Within r²SCAN+U+rVV10, KVWBr<sub>6</sub> (No. 143) is found to have a volume of 32 Å³ per atom.